DFT results

DFT (PBE) gives Na2HF in Pnma a total spin moment of 0.00 μB/formula unit.
r2SCAN+rVV10 gives indium orthoarsenate in Pnma a magnetic moment per formula unit of 0.00 μB.
HSEsol predicts that Mn2GeI6 in P-31m (remark: not the ground state) has a net moment of 10.00 μB per formula unit.
DFT (PBEsol) gives Cu5CoAl4 in P4/mmm (remark: another spin order may be lower) a total magnetic moment of 1.08 μB per formula unit.
hybrid DFT (HSE06) gives normal spinel magnesium gallium oxide a net moment per formula unit of 0.00 μB.
DFT (PBE) gives MAX-phase Sc2GaC a net moment of 0.00 μB per formula unit.
DFT (r2SCAN) predicts that Hf3Pd12Cd in P4/mmm has a total magnetic moment per formula unit of 0.00 μB.
DFT (r2SCAN) gives Y2ScTiGe2 in P4_2/mmc a net magnetic moment of 3.03 μB/formula unit.
r2SCAN+rVV10 gives NbNS in Pmmn a total magnetic moment of 0.00 μB per formula unit.
DFT (r2SCAN) gives KBaAs in F-43m a magnetic moment of 0.00 μB per formula unit.
r2SCAN+rVV10 gives trimagnesium diphosphide in P-3m1 a total magnetic moment of 0.00 μB per formula unit.
MS-B86bl gives CoPt2Ni9 in P4/mmm a net moment per formula unit of 8.84 μB.
r2SCAN+rVV10 predicts that La3Sb3N in C2/m has a magnetic moment of 0.00 μB per formula unit.
r2SCANh predicts that TlLaS2 in R-3m has a magnetic moment of 0.00 μB/formula unit.
DFT (r2SCAN) gives cubic perovskite CsCdF3 in Pm-3m a net moment of 0.00 μB/formula unit.
DFT (r2SCAN) predicts that Mg2MnPI3 in Pmm2 has a total spin moment of 0.00 μB/formula unit.